Computed values

DFT-PBEsol predicts that Al3B2P5 (space group Imm2) has a volume of the unit cell of 329.9 Å³ and a number of atoms in the cell of 20. r2SCAN+rVV10 gives PdTeI (space group P42/mmc) a volume of the unit cell (Z = 4) of 351.8 Å³. WC predicts that Al3NAs2 (space group Imm2) has a volume of the unit cell (12 atoms) of 216.4 Å³. PET-OMAD-S (machine-learned potential) gives disilicon dinitride oxide (space group Cmc21) a volume of the unit cell of 239.9 Å³, a number of formula units Z of 4 and a volume per atom of 12.00 Å³. r2SCAN+U+rVV10 gives MnAu2F8 (space group P-1) a volume of the unit cell (Z = 1) of 153.9 Å³. DFT-r2SCAN gives AuZn (space group P4/nmm) a volume of the unit cell (4 atoms) of 64.71 Å³. DFT-PBEsol predicts that Cu2HgGeSe3Te (space group Ama2) has a volume of the unit cell of 770.3 Å³, a number of formula units Z of 4 and a volume per atom of 24.07 Å³. MACE-MPA-0 (machine-learned potential) predicts that sodium oxide (space group Pnma) has a volume of the unit cell of 165.4 Å³ and a number of atoms in the cell of 12. DFT-r2SCAN predicts that Zn3In2O6 (space group R3m) has a volume of the unit cell (hexagonal axes) of 419.8 Å³ and a number of formula units Z of 3. DFT-PBEsol predicts that barium calcium tungstate (space group I4/m) has a volume of the unit cell of 292.1 Å³, a number of atoms in the cell of 20 and a volume per atom of 14.60 Å³. DFT-PBE predicts that Cs2CdCrCl6 (space group P42/mnm) has a volume of the unit cell (Z = 2) of 585.6 Å³. r2SCAN0 gives Y3ScO6 (space group R-3) a volume of the unit cell (hexagonal axes) of 836.4 Å³ and a number of formula units Z of 6. PET-OMat-S (machine-learned potential) predicts that La3In2Ga2 (space group C2/m) has a volume of the unit cell (Z = 2) of 405.8 Å³. r2SCAN+rVV10 gives YCu (space group Pm-3m) a volume of the unit cell of 40.98 Å³, a number of atoms in the cell of 2 and a volume per atom of 20.49 Å³. PET-OMat-S (machine-learned potential) gives In2GaAlSb4 (space group Pm) a volume of the unit cell of 265.3 Å³ and a number of formula units Z of 1. SCAN gives MgTiN2 (space group R-3m) a volume of the unit cell (hexagonal axes) of 116.4 Å³ and a number of atoms in the cell of 12. DFT-r2SCAN predicts that Li2Ni3RuO8 (space group R-3) has a volume of the unit cell (hexagonal axes) of 414.1 Å³ and a number of atoms in the cell of 42. optB86b-vdW gives Al2Ni (space group Fm-3m) a volume of the unit cell of 181.1 Å³, a number of atoms in the cell of 12 and a volume per atom of 15.09 Å³. DFT-r2SCAN predicts that Ti4CoIr3Sb4 (space group P-43m) has a volume of the unit cell (12 atoms) of 224.2 Å³. r2SCAN+rVV10 predicts that RbK4At5 (space group Immm) has a volume of the unit cell (20 atoms) of 949.2 Å³. SevenNet-0 (machine-learned potential) gives LaLuO3 (space group I4/mcm) a volume of the unit cell of 292.7 Å³ and a number of formula units Z of 4. PET-OMAD-S+D3(BJ) (machine-learned potential) predicts that Ga2S2Te (space group Cc) has a volume of the unit cell (20 atoms) of 470.4 Å³. r2SCAN+D4 gives Ti3H4Se8 (space group P-1) a volume of the unit cell of 329.4 Å³ and a number of atoms in the cell of 15. DFT-r2SCAN predicts that PdPtIn3 (space group P2/m) has a volume of the unit cell of 201.2 Å³, a number of formula units Z of 2 and a volume per atom of 20.12 Å³.